Simulation summary

According to r2SCAN meta-GGA, Cs2NaNpF6 [Fm-3m] has an electron DOS effective mass of 42 m0, an effective conduction band density of states (300 K) of 6.7e+21 per cm³, an energy separation to the next conduction band of the same spin of 0.00 eV, an energy separation to the opposite-spin conduction band minimum of 0.21 eV, a DOS effective mass m*_DOS (holes) of 34 m0 and a valence-band effective DOS at 300 K of 5e+21 per cm³.
At the CAM-B3LYP level, BaZn2MgSi2O8 [P-3] shows a calculated Eg of 8.9 eV.
At the DD-RSH-CAM level, K on Ba's site in BaAuSF [Cmme] shows a (0/−1) thermodynamic transition level above the valence band edge of 0.05 eV and a (0/−1) thermodynamic transition level below the conduction band edge of 3.09 eV.
At the r2SCAN+rVV10 level, potassium cerium dysprosium sulfide (K4Ce3DyS8) [R-3m] shows an electron DOS effective mass of 0.62 m0, an effective conduction band density of states (300 K) of 1.2e+19 per cm³, an energy separation to the next conduction band of the same spin of 0.03 eV, an energy separation to the opposite-spin conduction band minimum of 0.13 eV, a DOS effective mass m*_DOS (holes) of 23 m0 and a valence-band effective DOS at 300 K of 2.9e+21 per cm³.
At the GW (G₀W₀@r2SCAN) level, Ag2GeSeS2 [Cmc21] shows a quasiparticle renormalization factor Z at the VBM of 0.75 and a Z_CBM of 0.78.
At the r2SCAN meta-GGA level, cadmium ruthenium oxide (CdRu2O6) [P-31m] shows a hull distance of 5 meV atom⁻¹, an atomisation energy per atom of 4.55 eV/atom and a mass per unit volume of 6.26 g/cc.
At the r2SCAN + spin-orbit coupling level, barium vanadium oxide (Ba3V4O13) [C2/c] shows a spin splitting of the valence band of 0.00 meV, a linear spin-splitting coefficient for holes of 0.00 eV Å, a conduction-band spin splitting of 0.00 meV and a k-linear conduction-band spin-splitting coefficient of 0.00 eV Å.
At the r2SCAN+U+rVV10 level, CuF2·2H2O [C2/m] shows a mean Bader charge on copper atoms of 1.41 e, a mean Bader charge on oxygen atoms of -1.26 e, a mean Bader charge on hydrogen atoms of 0.66 e and a mean Bader charge on fluorine atoms of -0.77 e.
At the HSE06 hybrid DFT level, Cs2S2O5 [P1] shows a calculated Eg of 5.2 eV.
At the r2SCAN+rVV10 level, tin sulfide (SnS2) [Ibam] shows a calculated direct band gap of 2.385 eV. When SnS2 (CdI2 type (C6), P-3m1) is measured, the smallest direct gap is 2.88 eV (direct transition, optical absorption).
At the r2SCAN meta-GGA level, GaSnO2F [P4mm] shows a mean Bader charge on gallium atoms of 2.03 e, a mean Bader charge on tin atoms of 1.47 e, a mean Bader charge on oxygen atoms of -1.34 e and a mean Bader charge on fluorine atoms of -0.82 e.
At the HSE06 hybrid DFT level, cesium silver iodide (Cs3Ag2I) [P4/mmm] (+3% uniaxial strain along [100]) shows a cell length c of 13.79 Å, a mass per unit volume of 4.114 g/cc, an average nearest-neighbor distance ⟨dNN⟩ of 3.995 Å, a shortest bond length from Ag to its first coordination sphere of 3.980 Å, a maximum first-shell Ag–neighbour separation r_max of 4.741 Å and a mean ε_trans of -0.567 %.
At the r2SCAN meta-GGA level, intermetallic Zr3RhGa3 [Cmcm] shows an absorption cross section per unit volume of a small sphere in water from 400 to 700 nm of 18 μm²/μm³ and an absorption cross section per unit volume of a small sphere in water from 700 to 1350 nm of 5.4 μm²/μm³.
At the r2SCAN+rVV10 level, tetragonal CoSn2(101) deposited on cubic NbRuSb(110) (remark: this method failed a lab check: work of separation) shows an interfacial work of separation of 2.75 J/m².
According to r2SCAN+rVV10, Ag5GaCl8 [I-4] has a hull distance of 100 meV atom⁻¹, an atomisation energy per atom of 2.89 eV/atom and a mass per unit volume of 3.93 g/cc.
At the HSE06 hybrid DFT level, the (311) surface of Ra2Si [Fm-3m] (9.7 Å film) shows a calculated Eg of 0.0 eV.
At the r2SCAN meta-GGA level, intermetallic AgSn2 [P63/mmc] shows an electronic density of states near the Fermi level (within about 0.2 eV) of 0.385 states/eV per atom, a polarization-averaged intraband plasma energy of 8.232 eV, a Drude plasma frequency for light polarized in the basal plane of 8.188 eV, a Drude ħω_p (c-axis component) of 8.321 eV, a ρ0λ averaged over transport directions of 9.323 10⁻¹⁶ Ω m² and an ab-plane ρ × λ of 9.476 10⁻¹⁶ Ω m².
At the HSE06 hybrid DFT level, NaSr2TeO6 [P21/c] shows a calculated Eg of 0.8 eV.
According to r2SCAN meta-GGA, Mn2Co3Ga [P-3m1] has a one-dimensional rms displacement of Mn atoms at 0 K of 0.038 Å, a one-dimensional rms displacement of Co atoms at 0 K of 0.038 Å and a one-dimensional rms displacement of Ga atoms at 0 K of 0.038 Å.
At the HSE06 hybrid DFT level, SnGe2C3Si2 [P1] shows an average volume per atom of 14 Å^3/atom.
According to PBEsol+DMFT, intermetallic ZnNiPd6 [P4/mmm] has a largest long-lived d-shell local moment in the paramagnetic state of 0.682 μB and a maximum instantaneous local moment of a d shell of 1.045 μB.
According to rVV10, PF5 [P63/mmc] (at 1.5 GPa) has a lowest optical phonon frequency at Γ (imaginary shown as negative) of 42.08 cm^-1.
At the HSE06+D3 level, rock-salt MgSe [Fm-3m] shows a calculated Eg (direct) of 3.94 eV, a mass per unit volume of 4.43 g/cc and a signed distance to the hull of all other phases (positive above) of -723 meV atom⁻¹. Experiment gives MgSe (Fm-3m) a density of 4.2 g/cm³ (rock salt). Experiment gives MgSe (zincblende, F-43m) a band gap of 4.0 eV.
At the r2SCAN meta-GGA level, calcium tin phosphide (Ca4SnP) [P4/mmm] shows a calcium electric field gradient (Vzz) of -1.16 ×10²¹ V/m², a Ca-site field-gradient asymmetry parameter of 0.53, a Ca quadrupolar coupling magnitude of 1.14 MHz, a frequency of the uppermost Ca NQR line of 0.237 MHz, a tin electric field gradient (Vzz) of 2.55 ×10²¹ V/m² and a Sn-site field-gradient asymmetry parameter of 0.00.